Simulation summary

* cubic perovskite BaRuO3 (Pm-3m), at 600 K: r2SCAN upper cut-off frequency enclosing 50% of the integrated spectral thermal conductivity κ(ω) for 100 nm grains 114 cm^-1, upper cut-off frequency enclosing 90% of the integrated spectral thermal conductivity κ(ω) for 100 nm grains 317 cm^-1
* CsGaP (P21/c): r²SCAN+rVV10 theoretical energy band gap 1.0 eV
* Mo2CrRh9 (P4/mmm): r²SCAN with spin–orbit coupling orbital moment μ_L of Mo for spins parallel to the c axis -0.011 Bohr magnetons, Mo orbital moment for magnetization along the a axis -0.008 Bohr magnetons
* GaP(110) (F-43m)/CuInS2(110) (I-42d): r²SCAN+rVV10 with HSE06 band edges hole barrier from the film into the substrate 0.05 eV
* BeO (P63mc), Li migration by the interstitial mechanism, wurtzite, charge +1: r2SCAN E_m in the (0 0 1) plane 1.39 eV, upper bound on the 3D migration barrier 1.57 eV
* Cu2SnTe3(010) (Imm2)/Cu(111) (Fm-3m) interface, coincidence cell 3: r²SCAN+rVV10 work of separation W_sep 1.33 J/m^2, smallest cross-interface atomic separation 2.48 Å, junction contact potential -0.320 eV
* Nb3Fe (P21/m): r2SCAN magnetic moment at the Fe site 0.85 Bohr magnetons
* TaSi2(10-10) (P6422)/CsPbF3(110) (Pm-3m) interface: r²SCAN+rVV10 smallest cross-interface atomic separation 1.99 Å, interface dipole potential 0.92 eV
* Ba3Ag2Bi4 (C2/m), on the lattice of Ba3Ag2Sb4: HSE06 (remark: doubtful: a control may not isolate what it is meant to, or may not be quite as described) density of states within about 0.2 eV of the Fermi energy 0.132 states/eV per atom
* RbTlCdBr4 (P21/m): r²SCAN+rVV10 Cd 4d-band center vs. VBM (occupied states) -7.27 eV, electron occupation of the 4p subshell per bromine atom 5.6, Br 4p-band center vs. VBM (occupied states) -1.32 eV
* SrV3O8 (C2/m): r²SCAN+U compression modulus 60 GPa
* In0.625Al0.375As0.9375Sb0.0625/InAs heterostructure, strained to InAs (110): HSE06 with spin–orbit coupling electron barrier from the first layer into the second layer -0.345 eV, hole barrier from the first layer into the second layer -0.045 eV, theoretical energy gap of the first layer 0.690 eV, theoretical energy gap of the second layer 0.300 eV
* ZrTi2Te (Cmcm): r2SCAN elastic modulus c11 177 GPa, elastic modulus c12 69.9 GPa, elastic modulus c13 98.7 GPa, elastic modulus c22 237 GPa, elastic modulus c23 83.4 GPa, elastic modulus c33 172 GPa
* MgRuAgSi (F-43m): HSE06 density of states within about 0.2 eV of the Fermi energy 0.383 states/eV per atom, average Fermi velocity 7.567 10⁵ m/s
* ScAs(100) (Fm-3m)/InGaSb2(001) (P-4m2) [zincblende (100)] interface: r²SCAN+rVV10 smallest cross-interface atomic separation 2.47 Å, interface dipole potential -0.17 eV
* La5Sn3 (P63/mcm): r2SCAN magnitude of the La spin magnetic moment with spin-orbit coupling 0.24 Bohr magnetons, total spin moment (SOC included) 2.79 μB per formula unit